A vanadium self-interstitial in brannerite-type zinc metavanadate (C2/m) was studied in DD-RSH-CAM (remark: further charges may be stable), where its zero phonon line (hole capture at charge +1) equals 3.27 eV, its relaxation energy (hole capture at charge +1) equals 2.16 eV, its emission peak if radiative (hole capture at charge +1) equals 1.11 eV and its emission width at 300 K (hole capture at charge +1) equals 0.90 eV.
Vanadium on the Zn site in alpha-zinc pyrovanadate (C2/c) was studied in r²SCAN with HSE06 band edges, where its zero phonon line (hole capture at charge +1) equals 2.05 eV, its relaxation energy (hole capture at charge +1) equals 0.62 eV, its mean phonon energy (hole capture at charge +1) equals 96 meV, its lower bound on the Huang Rhys factor (hole capture at charge +1) equals 6.4 and its emission peak if radiative (hole capture at charge +1) equals 1.43 eV.
Within r²SCAN+rVV10 with HSE06 band edges, Si on N's site in C4H6AgN3 (I-42d) (site 16e at 0.12 0.72 0.23) is found to have a zero phonon line (electron capture at charge 0) of 2.28 eV, a relaxation energy (electron capture at charge 0) of 0.43 eV, a mean phonon energy (electron capture at charge 0) of 89 meV, an emission peak if radiative (electron capture at charge 0) of 1.85 eV and an emission width at 300 K (electron capture at charge 0) of 0.48 eV.
Within r²SCAN with HSE06 band edges, an O dopant on a Bi site in Bi₄Hf₃Ni₄ (I4̄2m) (Wyckoff position 4c at (0, 0.5, 0)) (remark: further charges may be stable) is found to have a zero phonon line (hole capture at charge -1) of 0.39 eV, a relaxation energy (hole capture at charge -1) of 0.04 eV, an emission peak if radiative (hole capture at charge -1) of 0.35 eV and an emission width at 300 K (hole capture at charge -1) of 0.11 eV.
An I dopant on a Se site in CuP₂Se (Pbca) was studied in r²SCAN+rVV10 with HSE06 band edges, where its zero phonon line (electron capture at charge +1) equals 0.85 eV, its relaxation energy (electron capture at charge +1) equals 0.21 eV, its mean phonon energy (electron capture at charge +1) equals 28 meV, its emission peak if radiative (electron capture at charge +1) equals 0.64 eV and its emission width at 300 K (electron capture at charge +1) equals 0.26 eV.
Within r²SCAN with HSE06 band edges, Mg on the W site in calcium magnesium tungstate (P2₁/c) (remark: further charges may be stable) is found to have a zero phonon line (electron capture at charge -1) of 2.79 eV, a relaxation energy (electron capture at charge -1) of 0.72 eV, a mean phonon energy (electron capture at charge -1) of 53 meV, a lower bound on the Huang Rhys factor (electron capture at charge -1) of 13.5, a classical barrier to nonradiative capture (electron capture at charge -1) of 1.50 eV and an emission peak if radiative (electron capture at charge -1) of 2.07 eV.
Te vacancy in CsTmZnTe3 (Cmcm) (site 8f at 0 0.38 0.55) was studied in r²SCAN+rVV10 with HSE06 band edges (remark: further charges may be stable), where its zero phonon line (electron capture at charge +2) equals 1.38 eV and its classical barrier to nonradiative capture (electron capture at charge +2) equals 0.07 eV.
Within r²SCAN+rVV10 with HSE06 band edges, a Si self-interstitial in Se₃SiSn (P2₁/c) (remark: further charges may be stable) is found to have a zero phonon line (electron capture at charge +2) of 1.14 eV, a relaxation energy (electron capture at charge +2) of 0.65 eV, a mean phonon energy (electron capture at charge +2) of 8 meV, a lower bound on the Huang Rhys factor (electron capture at charge +2) of 80.4, a classical barrier to nonradiative capture (electron capture at charge +2) of 0.09 eV and an emission peak if radiative (electron capture at charge +2) of 0.49 eV.
A Mg dopant on a Pr site in NaO₂Pr (I4₁/amd) was studied in r²SCAN with HSE06 band edges (remark: further charges may be stable), where its zero phonon line (electron capture at charge 0) equals 3.55 eV, its relaxation energy (electron capture at charge 0) equals 0.95 eV, its mean phonon energy (electron capture at charge 0) equals 46 meV, its lower bound on the Huang Rhys factor (electron capture at charge 0) equals 20.9, its classical barrier to nonradiative capture (electron capture at charge 0) equals 1.77 eV and its emission peak if radiative (electron capture at charge 0) equals 2.60 eV.
A C dopant on a N site in N₈O₆P₆Sr₃ (P3̄) (crystallographic site 2d, x/a = 1/3, y/b = 2/3, z/c = 0.58) was studied in r²SCAN with HSE06 band edges (remark: further charges may be stable), where its zero phonon line (electron capture at charge 0) equals 4.64 eV, its mean phonon energy (electron capture at charge 0) equals 94 meV and its emission peak if radiative (electron capture at charge 0) equals 3.52 eV.
Within r²SCAN with HSE06 band edges, Au on the Sr site in Au₂O₄Sr (I4₁/a) is found to have a zero phonon line (hole capture at charge -1) of 2.00 eV, a relaxation energy (hole capture at charge -1) of 0.24 eV, a mean phonon energy (hole capture at charge -1) of 31 meV and an emission peak if radiative (hole capture at charge -1) of 1.77 eV.
Interstitial O in LiTa3O8 (C2/c) was studied in r²SCAN with HSE06 band edges, where its zero phonon line (electron capture at charge +1) equals 3.18 eV, its relaxation energy (electron capture at charge +1) equals 1.42 eV, its emission peak if radiative (electron capture at charge +1) equals 1.76 eV and its emission width at 300 K (electron capture at charge +1) equals 0.79 eV.
A missing N atom in L-FMg₂N was studied in r²SCAN with HSE06 band edges (remark: further charges may be stable), where its zero phonon line (electron capture at charge +2) equals 2.36 eV, its relaxation energy (electron capture at charge +2) equals 0.89 eV, its mean phonon energy (electron capture at charge +2) equals 53 meV, its lower bound on the Huang Rhys factor (electron capture at charge +2) equals 16.7, its classical barrier to nonradiative capture (electron capture at charge +2) equals 0.61 eV and its emission peak if radiative (electron capture at charge +2) equals 1.47 eV.
N on O's site in RbSmO2 (R-3m) was studied in r²SCAN with HSE06 band edges, where its zero phonon line (electron capture at charge 0) equals 2.55 eV, its relaxation energy (electron capture at charge 0) equals 1.05 eV, its mean phonon energy (electron capture at charge 0) equals 39 meV, its lower bound on the Huang Rhys factor (electron capture at charge 0) equals 26.8, its classical barrier to nonradiative capture (electron capture at charge 0) equals 0.53 eV and its emission peak if radiative (electron capture at charge 0) equals 1.50 eV.
Within DD-RSH-CAM, Cr on In's site in In6WO12 (R-3) is found to have a zero phonon line (electron capture at charge +1) of 3.03 eV, a relaxation energy (electron capture at charge +1) of 1.86 eV, a mean phonon energy (electron capture at charge +1) of 75 meV, a lower bound on the Huang Rhys factor (electron capture at charge +1) of 24.8, a classical barrier to nonradiative capture (electron capture at charge +1) of 0.18 eV and an emission peak if radiative (electron capture at charge +1) of 1.17 eV.
Within r²SCAN with HSE06 band edges, a Zr dopant on an Y site in O₆Sc₃Y (Ia3̄) is found to have a zero phonon line (hole capture at charge 0) of 4.83 eV, a relaxation energy (hole capture at charge 0) of 0.94 eV, a mean phonon energy (hole capture at charge 0) of 69 meV, a lower bound on the Huang Rhys factor (hole capture at charge 0) of 13.6, a classical barrier to nonradiative capture (hole capture at charge 0) of 4.02 eV and an emission peak if radiative (hole capture at charge 0) of 3.89 eV.